Computed values

trigonal Co9MnZrTm5Si2 (P3m1, #156) by PBEsol+DMFT at 600 K with a fixed double counting (remark: 4f levels left out) → magnetic-ion PDOS normalized to the total DOS at the poorer DMFT gap edge (0 when the gap is absent or determined by a wide band) 0.00 %
CaCoCH (P42/mmc), double counting: fixed, bands: pbesol, kelvin: 600 by PBEsol+DMFT at 600 K with a fixed double counting → magnetic-ion PDOS normalized to the total DOS at the poorer DMFT gap edge (0 when the gap is absent or determined by a wide band) 0.00 %